HfMn2Pd8 in C2/m; r²SCAN; sizes of spin moments (with spin-orbit coupling, Mn) 4.15 μB
BaLa₂Se₄ in I4̄2d; r2SCAN and r2SCAN+rVV10 (remark: signs depend on the cell's orientation); Pockels coefficient (r41) -1.16 pm/V; Pockels coefficient (r63) -0.10 pm/V